DFT results

We ran r2SCAN+U on LaCrSbO6 in Cc (at T = 300 K) and found that its heat-carrier mean free path (median) is 22 nm, its κ-weighted median phonon speed is 2.9 km/s and its median lifetime of heat-carrying phonons is 7.8 ps.

When Mg3Si9B36C in R3m is calculated with diffusion Monte Carlo on cohesion (with LDA's fixed nodes, against r2SCAN), the cohesive energy correction ΔE_coh from diffusion quantum Monte Carlo is -0.16 eV/atom.

We ran r2SCAN+rVV10 on C3H5N3S in P2_1/c and found that its elastic shear modulus is 4.8 GPa, its Young's modulus E is 12.7 GPa, its transverse contraction ratio is 0.31, its mass density is 1.47 g/cm³, its B is 11.2 GPa and its universal anisotropy index A^U is 4.2.

We ran r2SCAN with HSE06 band edges on S on N's site in BaSi2O2N2 in Pbcn (in the growth that favours it most) and found that its defect formation energy ΔH_D,q (q = 0, E_F = E_V) is 5.47 eV and its defect formation energy ΔH_D,q (q = -1, E_F = E_V) is 10.17 eV.